First-principles data

Q: What does PBEsol give for Sn (Pm-3m, cubic)?
A: The cell volume (1 atom) is 27.97 Å³ and the volume per atom is 27.97 Å³.

Task: estimate the PBEsol result for Cs₃CuWSeS₄ (P2₁/m, monoclinic).
Answer: cell volume 694.6 Å³ and number of formula units Z 2

Q: What does rVV10 give for MoSn₄S₁₀ (P-3m1, trigonal)?
A: The cell volume is 338.4 Å³, the number of formula units Z is 1 and the volume per atom is 22.56 Å³.

Task: estimate the MS0 result for ordered Mg₀.₆Zn₀.₄O (R-3m, rhombohedral).
Answer: cell volume (hexagonal axes, 30 atoms) 284.8 Å³

Task: estimate the r²SCANh result for K₃FeO₄ (Pnma, orthorhombic).
Answer: cell volume 533.8 Å³, number of formula units Z 4 and volume per atom 16.68 Å³

Q: What does PET-OMAD-S (machine-learned potential) give for InGa3Sb4 (P-4m2)?
A: The cell volume (8 atoms) is 239.8 Å³ and the volume per atom is 29.98 Å³.

Q: What does r2SCAN give for Ba₄V₂O₈Te (R-3m, rhombohedral)?
A: The cell volume (hexagonal axes, Z = 6) is 1872 Å³.

Q: What does SG4 give for Pd3Ni3Ge2Si (P-62m)?
A: The cell volume is 115.8 Å³ and the number of formula units Z is 1.

Task: estimate the r2SCAN result for IrPt₄Al₂Si (Pbam, orthorhombic).
Answer: cell volume 227.7 Å³ and number of formula units Z 2

Q: What does r2SCAN give for ZnTi₃N₂ (P6₃/mmc, hexagonal)?
A: The cell volume (Z = 2) is 142.3 Å³.

Q: What does PBEsol give for Pb₃CaTe₄ (Cmmm, orthorhombic)?
A: The cell volume is 528.9 Å³, the number of atoms in the cell is 16 and the volume per atom is 33.05 Å³.

Q: What does r2SCAN give for HfNbO₄ (P2₁2₁2, orthorhombic)?
A: The cell volume (Z = 2) is 143.9 Å³.

Task: estimate the PBEsol result for AlSb (F-43m).
Answer: cell volume 233.4 Å³, number of formula units Z 4 and volume per atom 29.18 Å³

Q: What does PET-OMat-S+D3(BJ) (machine-learned potential) give for Hg₃S₂Te (P3m1, trigonal)?
A: The cell volume is 173.2 Å³ and the number of atoms in the cell is 6.

Q: What does SevenNet-0 (machine-learned potential) give for PdPtAgAl (I4/mmm, tetragonal)?
A: The cell volume (Z = 4) is 248.4 Å³.

Task: estimate the r²SCAN+rVV10 result for GaSn6Te8 (R-3).
Answer: cell volume (hexagonal axes) 1486 Å³ and number of atoms in the cell 45

Q: What does r²SCAN+D3 give for Ti₂NbH₂ (I4/mmm, tetragonal)?
A: The cell volume (10 atoms) is 109.9 Å³ and the volume per atom is 10.99 Å³.

Task: estimate the LDA result for CsHg₂GaSe₄ (I222, orthorhombic).
Answer: cell volume 474.4 Å³, number of formula units Z 2 and volume per atom 29.65 Å³

Task: estimate the PBE result for Zn₄SO₃ (P3m1, trigonal).
Answer: cell volume (8 atoms) 113.1 Å³

Task: estimate the r2SCAN result for Bi₂Cl₅F (I4/mmm, tetragonal).
Answer: cell volume 575.4 Å³ and number of formula units Z 2

Task: estimate the r2SCAN result for Pb₃SnSe₄ (P4/mmm, tetragonal).
Answer: cell volume 231.8 Å³, number of atoms in the cell 8 and volume per atom 28.98 Å³

Q: What does r2SCAN give for ZrCoC₂ (Amm2, orthorhombic)?
A: The cell volume is 85.04 Å³ and the number of formula units Z is 2.

Task: estimate the LDA result for BeOsSn (I4mm).
Answer: cell volume 83.36 Å³ and number of atoms in the cell 6

Q: What does r2SCAN give for NaCa4Pb13Sb2 (P4/m)?
A: The cell volume (Z = 1) is 590.8 Å³ and the volume per atom is 29.54 Å³.